DFT results

At the DFT-PBEsol level, Ca$_{4}$SnTe$_{5}$ in No. 139 (pressure: 4.5 GPa) shows a hole effective mass (harmonic mean over directions) of 0.069 mₑ.